DFT (r2SCAN) gives Sc2InN (space group P63/mmc) a cell volume of 137.4 Å³, a number of atoms in the cell of 8 and a volume per atom of 17.18 Å³. r²SCAN-L predicts that Nb3Se5Cl7 (space group P21/m) has a volume of the conventional unit cell of 800.7 Å³, a number of formula units Z of 2 and a volume per atom of 26.69 Å³. DFT-PBEsol gives Cd4HgS3Se2 (space group R3m) a unit-cell volume (hexagonal axes) of 788.3 Å³ and a number of formula units Z of 3. DFT-PBEsol predicts that In2AlGaAsSb3 (space group Amm2) has a unit cell volume of 482.6 Å³ and a number of formula units Z of 2.